{"compound": "CaPbSe2", "space_group": "R-3m", "method": "HSE06", "volume of the conventional unit cell (hexagonal axes) [Å³]": 336.2, "number of formula units Z": 3, "volume per atom [Å³]": 28.02}
{"compound": "TaMoGeSi₃", "space_group": "P4mm", "method": "LDA", "cell volume (6 atoms) [Å³]": 83.91, "volume per atom [Å³]": 13.99}
{"compound": "ThCr2Si2-type BaRu₂As₂", "method": "PET-OMat-S (machine-learned potential)", "cell volume V (Z = 2) [Å³]": 219.9, "volume per atom [Å³]": 21.99}
{"compound": "C₁₁H₁₆O₈", "space_group": "P2₁", "method": "r²SCAN+rVV10", "unit cell volume [Å³]": 571.2, "number of formula units Z": 2}
{"compound": "TaNb₇Ru", "space_group": "Imm2", "method": "PBEsol", "unit cell volume (Z = 2) [Å³]": 304.9, "volume per atom [Å³]": 16.94}
{"compound": "Ge₂STe", "space_group": "Pmc2₁", "method": "rev-vdW-DF2", "volume of the unit cell (8 atoms) [Å³]": 197.4}
{"compound": "Al₂S₃", "space_group": "R-3c", "method": "r2SCAN", "volume of the unit cell (hexagonal axes, Z = 6) [Å³]": 517.2}
{"compound": "TaGeC₂", "space_group": "P6₃mc", "method": "LDA", "cell volume V (8 atoms) [Å³]": 102.7}
{"compound": "CsKSe", "space_group": "P4₂/mmc", "method": "MACE-MPA-0 (machine-learned potential)", "volume of the unit cell (Z = 2) [Å³]": 280.6}
{"compound": "MoW2N6", "space_group": "C222", "method": "PBEsol", "unit cell volume (18 atoms) [Å³]": 373.3}
{"compound": "Ga₇AlBi₈", "space_group": "F-43m", "method": "PBEsol", "conventional cell volume [Å³]": 2035, "number of atoms in the cell": 64, "volume per atom [Å³]": 31.80}
{"compound": "Ti₃Ta₃Al₂C₄", "space_group": "P3m1", "method": "r2SCAN", "cell volume V (Z = 1) [Å³]": 155.8}
{"compound": "B2 NiAl", "method": "PBE", "cell volume V (2 atoms) [Å³]": 24.19, "volume per atom [Å³]": 12.09}
{"compound": "Sn", "space_group": "Fm-3m", "method": "PBE", "unit cell volume (4 atoms) [Å³]": 111.3}
{"compound": "CaPt₂Ge₂", "space_group": "P4/nmm", "method": "r2SCAN", "volume of the unit cell (10 atoms) [Å³]": 187.5}
{"compound": "C₅H₈N₄O₄", "space_group": "Cc", "method": "HSE06+D3(BJ)", "conventional cell volume [Å³]": 778.8, "number of formula units Z": 4, "volume per atom [Å³]": 9.271}
{"compound": "stannite Cu₂CdSnS₄", "space_group": "I-42m", "method": "r2SCAN", "unit cell volume [Å³]": 339.0, "number of formula units Z": 2, "volume per atom [Å³]": 21.19}
{"compound": "Sr₂PdPtAs₂", "space_group": "Pc", "method": "PBEsol", "conventional cell volume (Z = 2) [Å³]": 272.2, "volume per atom [Å³]": 22.68}
{"compound": "Pd3In4", "space_group": "C2/m", "method": "PBEsol", "unit cell volume [Å³]": 289.1, "number of formula units Z": 2, "volume per atom [Å³]": 20.65}
{"compound": "galena (PbS)", "space_group": "Fm-3m", "method": "PBE", "cell volume V (8 atoms) [Å³]": 216.4, "volume per atom [Å³]": 27.05}
{"compound": "Ni₃PtO₅", "space_group": "C2/m", "method": "r²SCAN+U", "unit cell volume (Z = 4) [Å³]": 374.4, "volume per atom [Å³]": 10.40}
{"compound": "Sb₃Te₂", "space_group": "R-3m", "method": "r2SCAN", "unit-cell volume (hexagonal axes, 15 atoms) [Å³]": 480.9}
{"compound": "La2NiCu", "space_group": "Amm2", "method": "PBEsol", "cell volume (8 atoms) [Å³]": 182.8}
{"compound": "SrO₂", "space_group": "C2/c", "method": "AM05", "volume of the unit cell [Å³]": 181.9, "number of formula units Z": 4}
{"compound": "CdZn3Se4", "space_group": "P3m1", "method": "PBE", "unit-cell volume (8 atoms) [Å³]": 200.2}
{"compound": "Ge₃Sn", "space_group": "P-3m1", "method": "PET-OMat-S (machine-learned potential)", "conventional cell volume [Å³]": 216.2, "number of atoms in the cell": 8}
{"compound": "FeNiBP", "space_group": "Pm", "method": "PBEsol", "conventional cell volume [Å³]": 75.53, "number of atoms in the cell": 8}
{"compound": "Sr2GaGeP", "space_group": "P21/m", "method": "HSE06", "cell volume (10 atoms) [Å³]": 286.2}
{"compound": "Fr2KSbI6", "space_group": "Fm-3m", "method": "r²SCAN+rVV10", "volume of the conventional unit cell [Å³]": 1962, "number of formula units Z": 4}
{"compound": "ilmenite NaBiO₃", "method": "r²SCAN0", "unit-cell volume (hexagonal axes) [Å³]": 417.6, "number of atoms in the cell": 30, "volume per atom [Å³]": 13.92}
{"compound": "Zn₃GeO₄", "space_group": "R3m", "method": "rev-vdW-DF2", "conventional cell volume (hexagonal axes) [Å³]": 298.9, "number of formula units Z": 3}
{"compound": "MgAl₂GeO₆", "space_group": "R3", "method": "SevenNet-l3i5 (machine-learned potential)", "unit cell volume (hexagonal axes, Z = 3) [Å³]": 280.1}